[PBE] orthorhombic PdPtFe2 (Cmcm, no. 63) (remark: another spin order may be lower): net magnetic moment = 6.66 μB per formula unit
[LDA] tetragonal CuCo2 (I4/mmm, no. 139) (remark: another spin order may be lower): net magnetic moment = 3.31 μB per formula unit